| Crystal | Space group | System | Theory | Remark | E_form [eV atom⁻¹] |
|---|---|---|---|---|---|
| La₂FeRuAl₆ | No. 123 | periodic 2/2 multilayer | hybrid DFT (HSE06) | doubtful: it includes the strain energy of another functional's geometry | -0.45 |
| CaPtCuSi₂ | No. 119 | - | DFT (PBEsol) | - | -0.71 |
| TiPdCuIn | F-43m | - | hybrid DFT (HSE06) | doubtful: it includes the strain energy of another functional's geometry | -0.46 |
| Na₂InGaSe₄ | No. 121 | - | TM | - | -0.78 |